Simulation summary

r²SCAN+D4 gives C3H3S2I (Cmcm) a crystallographic density Dx of 2.29 g/cm^3 and an E_hull (compound itself excluded from the hull) of 165 meV/atom.
r²SCAN+U gives Ca3Fe2O5Br2 (I4/mmm) a crystallographic density Dx of 4.06 g/cm^3 and an E_hull (compound itself excluded from the hull) of 11 meV/atom.
r2SCAN gives FeIBr2 (C2/c) a crystallographic density Dx of 4.99 g/cm^3 and an atomisation energy per atom of 2.62 eV atom⁻¹.
r2SCAN gives Y2Tl3Pb3 (Pmmm, #47) a crystallographic density Dx of 10.61 g/cm^3, an E_hull (compound itself excluded from the hull) of 18 meV/atom, an atomisation energy per atom of 3.22 eV atom⁻¹ and an electronic density of states at the Fermi level N(EF) of 0.48 per eV per atom.
r²SCAN+rVV10 gives Cs2KAlAs2 (Immm, #71) a crystallographic density Dx of 3.37 g/cm^3, an E_hull (compound itself excluded from the hull) of 98 meV/atom and an atomisation energy per atom of 2.67 eV atom⁻¹.
r2SCAN gives Cs2RbAg3Sb2 (R-3m, #166) a crystallographic density Dx of 5.15 g/cm^3, an E_hull (compound itself excluded from the hull) of 30 meV/atom and an atomisation energy per atom of 2.38 eV atom⁻¹.
r²SCAN+rVV10 gives Pd2IBrCl2 (Pc, #7) a crystallographic density Dx of 5.36 g/cm^3 and an atomisation energy per atom of 2.91 eV atom⁻¹.
PBE gives CaCu5-type LaCo5 (P6/mmm, #191) a crystallographic density Dx of 8.25 g/cm^3, an E_hull (compound itself excluded from the hull) of 41 meV/atom, an atomisation energy per atom of 4.90 eV atom⁻¹ and an electronic density of states at the Fermi level N(EF) of 1.77 per eV per atom. When LaCo5 (P6/mmm) is measured, the density is 8 g/cm³ (CaCu5 type).
r²SCAN+rVV10 gives Cu2SiS3 (Cmc21, #36) a crystallographic density Dx of 4.03 g/cm^3, an E_hull (compound itself excluded from the hull) of 6 meV/atom and an atomisation energy per atom of 4.27 eV atom⁻¹. In experiments on it, the density is 3.81 g/cm³ (high-temperature form).
r²SCAN+rVV10 predicts that CrSiN2 (I-42d) has a crystallographic density Dx of 4.33 g/cm^3, an E_hull (compound itself excluded from the hull) of 165 meV/atom and an atomisation energy per atom of 5.47 eV atom⁻¹.
PBE gives Ta3Ru2Ir5Cu10 (P4/mmm) a crystallographic density Dx of 14.23 g/cm^3, an E_hull (compound itself excluded from the hull) of 33 meV/atom, an atomisation energy per atom of 5.73 eV atom⁻¹ and an electronic density of states at the Fermi level N(EF) of 0.44 per eV per atom.
r2SCAN gives NaAlSi2S6 (Cc, #9) a crystallographic density Dx of 2.11 g/cm^3 and an atomisation energy per atom of 4.21 eV atom⁻¹.